First-principles data

Formula & Space group & Theory & Result \\
\hline
Ca2Au3Al & Cm & r2SCAN & electrons per atom (filled shells, Au 5d) 9.8; band centre from the Fermi level (filled shells, Au 5d) -4.84 eV; electrons per atom (filled shells, Al 3p) 2.8; band centre from the Fermi level (filled shells, Al 3p) -2.81 eV \\
monoclinic BeB₁₂H₁₂ & C2/c & r2SCAN & density 1.03 g/cm³; energy above competing phases -101 meV/atom; cohesive energy 4.46 eV/atom \\